Computed values

Compound & Space group & Method & Result \\
\hline
Ba4CuO5 & P2_1/m & r2SCAN meta-GGA & volume of the conventional unit cell 388.4 Å³; number of atoms in the cell 20 \\
BaNb2O11Ta2 & R-3m & PET-OMat-S+D3(BJ) (machine-learned potential) & volume of the conventional unit cell (hexagonal axes, 48 atoms) 819.3 Å³ \\
potassium fluorotitanate & Fm-3m & r2SCAN meta-GGA & volume of the conventional unit cell 560.5 Å³; number of atoms in the cell 36 \\
Cd2HgZnTe4 & Pm & MACE-MPA-0 (machine-learned potential) & volume of the conventional unit cell 279.5 Å³; number of atoms in the cell 8 \\
Ge9Si & R3m & PET-OMat-S (machine-learned potential) & volume of the conventional unit cell (hexagonal axes) 705.8 Å³; number of atoms in the cell 30 \\
ScInN2 & P4/mmm & DFT (PBE) & volume of the conventional unit cell 48.98 Å³; number of atoms in the cell 4 \\
W & Im-3m & DFT (PBE) & volume of the conventional unit cell 32.01 Å³; number of atoms in the cell 2 \\
FeNiO2 & P4/mmm & PET-OMat-S (machine-learned potential) & volume of the conventional unit cell (Z = 1) 40.16 Å³ \\
BrPPbSr & Pmm2 & LAK & volume of the conventional unit cell (Z = 1) 170.7 Å³ \\
Au2Pd3 & Immm & EAM (force field) & volume of the conventional unit cell (Z = 2) 156.1 Å³ \\
HfPt6Sc & P4/mmm & MACE-MPA-0 (machine-learned potential) & volume of the conventional unit cell (8 atoms) 130.4 Å³ \\
Ba2CaH6 & Pnma & r2SCAN+rVV10 & volume of the conventional unit cell 565.6 Å³; number of atoms in the cell 36 \\
Fe2P2S3Se3 & Cm & rVV10 & volume of the conventional unit cell 423.4 Å³; number of formula units Z 2 \\
CrKO5P2S2 & C2 & r2SCAN meta-GGA & volume of the conventional unit cell (Z = 2) 409.4 Å³ \\
CaNi2P2 & I4/mmm & DFT (PBEsol) & volume of the conventional unit cell (10 atoms) 138.1 Å³ \\
rhombohedral KNbO3 & R3m & DFT-LDA & volume of the conventional unit cell (hexagonal axes, Z = 3) 186.9 Å³ \\
zinc-blende lanthanum nitride & - & r2SCAN-L & volume of the conventional unit cell (Z = 4) 175.7 Å³; volume per atom 21.97 Å³ \\
Al2N6Sc3Y & C2 & MACE-MPA-0 (machine-learned potential) & volume of the conventional unit cell 266.1 Å³; number of formula units Z 2 \\
TiZr2Rh4Zn & R-3m & r2SCAN meta-GGA & volume of the conventional unit cell (hexagonal axes) 383.4 Å³; number of atoms in the cell 24; volume per atom 15.97 Å³ \\
AgF3H2 & C2/c & r2SCAN meta-GGA & volume of the conventional unit cell (24 atoms) 244.6 Å³ \\
Ge3Sb2Se3Te3 & C2/m & MACE-MPA-0 (machine-learned potential) & volume of the conventional unit cell (22 atoms) 609.8 Å³ \\
Cd3Pb2S6Sn & P3m1 & optB88-vdW & volume of the conventional unit cell 284.4 Å³; number of atoms in the cell 12 \\
C3Si2W & Imm2 & DFT (PBEsol) & volume of the conventional unit cell 134.0 Å³; number of formula units Z 2 \\
Co8NbTi3 & R3m & MACE-MPA-0 (machine-learned potential) & volume of the conventional unit cell (hexagonal axes) 452.7 Å³; number of atoms in the cell 36 \\
BaGe2S4 & C2 & r2SCAN meta-GGA & volume of the conventional unit cell (14 atoms) 363.6 Å³ \\
Co3LaSi2 & Imma & r2SCAN meta-GGA & volume of the conventional unit cell 338.4 Å³; number of atoms in the cell 24 \\
CdKPS4 & P2_1/m & r2SCAN+rVV10 & volume of the conventional unit cell (Z = 2) 330.1 Å³ \\
AlGaPSb & P3m1 & DFT-LDA & volume of the conventional unit cell 95.50 Å³; number of atoms in the cell 4; volume per atom 23.87 Å³ \\
B2O7Sc2Sr & R32 & r2SCAN meta-GGA & volume of the conventional unit cell (hexagonal axes) 598.3 Å³; number of atoms in the cell 36 \\
AuPtSi2Sr & I-4m2 & HSE12s+SOC & volume of the conventional unit cell (Z = 2) 189.6 Å³ \\
Mn3N & P4/nmm & r2SCAN meta-GGA & volume of the conventional unit cell (8 atoms) 93.68 Å³; volume per atom 11.71 Å³ \\
In5Sb3SnTe & P1 & MACE-MPA-0+D3(BJ) (machine-learned potential) & volume of the conventional unit cell (Z = 1) 351.0 Å³ \\